Simulation summary

| crystal | symmetry | theory | remark | result |
|---|---|---|---|---|
| SnReO5 | Amm2 | PET-OMat-S (machine-learned potential) | - | unit cell volume (Z = 2) 200.5 Å³ |
| NbMoTe4 | P-6m2 | rVV10 | - | cell volume (Z = 1) 163.0 Å³ |
| rocksalt scandium arsenide | - | r²SCAN+rVV10 | - | cell volume V (Z = 4) 162.6 Å³; volume per atom 20.32 Å³ |
| lithium cobalt rhodium sulfide (Li2CoRhS4) | P2/m | DFT (r2SCAN) | - | conventional cell volume (Z = 1) 119.8 Å³ |
| Zn2Te3O8 | C2/c | HSEsol | - | unit cell volume (Z = 4) 746.7 Å³ |
| sodium uranium zirconium nitride (Na2UZrN4) | P2/m | DFT (r2SCAN) | - | cell volume V 111.0 Å³; number of atoms in the cell 8 |
| indium gallium phosphide (In2GaP3) | P-3m1 | PET-OMAD-S (machine-learned potential) | - | conventional cell volume 114.1 Å³; number of formula units Z 1 |
| Al31Sn16BiTe16 | P2 | HSEsol | - | cell volume V 1907 Å³; number of atoms in the cell 64 |
| Rb3Ba3SbAs2 | P-62m | r²SCAN+rVV10 | - | conventional cell volume 359.5 Å³; number of atoms in the cell 9; volume per atom 39.94 Å³ |
| Ta4NbC5 | P63/mmc | DFT (r2SCAN) | - | conventional cell volume 222.6 Å³; number of atoms in the cell 20; volume per atom 11.13 Å³ |
| chromium uranium oxide (Cr2UO6) | P-31m | r²SCAN+U | - | volume of the unit cell (Z = 1) 100.3 Å³ |
| cesium copper aluminum chloride (Cs2CuAlCl6) | Fm-3m | DFT (r2SCAN) | - | conventional cell volume 992.9 Å³; number of atoms in the cell 40 |
| SrCu2GeSe4 | Ama2 | HSEsol | - | unit cell volume (Z = 4) 741.8 Å³ |
| Br3F | Cmc21 | SCAN+rVV10 | - | unit cell volume 426.0 Å³; number of atoms in the cell 16; volume per atom 26.62 Å³ |
| La-Ag-Al compound LaAg2Al2 | I4/mmm | PET-OMAD-S (machine-learned potential) | doubtful: it relaxed to a cell whose proportions differ from the given one's by over 8% | unit cell volume 206.6 Å³; number of formula units Z 2 |
| Ba4CaSb3O12 | Im-3m | DFT (r2SCAN) | - | unit cell volume (40 atoms) 591.6 Å³; volume per atom 14.79 Å³ |
| antimony (Sb) | Im-3m | SevenNet-0 (machine-learned potential) | - | cell volume V 54.22 Å³; number of atoms in the cell 2 |
| GeSiO4 | Cmmm | SevenNet-l3i5+D3(BJ) (machine-learned potential) | - | volume of the unit cell 103.6 Å³; number of formula units Z 2; volume per atom 8.636 Å³ |
| Nd2CoO4 | Fmmm | rigid-ion Morse (force field) | not the ground state | unit cell volume 380.4 Å³; number of atoms in the cell 28; volume per atom 13.59 Å³ |
| V-Cr compound VCr2 | Fd-3m | MACE-MPA-0 (machine-learned potential) | - | volume of the unit cell 301.3 Å³; number of formula units Z 8; volume per atom 12.56 Å³ |
| γ-TiAl | P4/mmm | EAM (force field) | - | unit-cell volume 33.46 Å³; number of formula units Z 1 |
| Pd-Zn compound Pd7Zn | Fm-3m | revTPSS | - | unit-cell volume 459.2 Å³; number of formula units Z 4; volume per atom 14.35 Å³ |
| calcium germanide (CaGe) | I41/amd | DFT (r2SCAN) | - | volume of the unit cell (16 atoms) 396.0 Å³ |
| ramsdellite MnO2 | Pnma | DFT (r2SCAN) | - | unit cell volume 118.4 Å³; number of formula units Z 4 |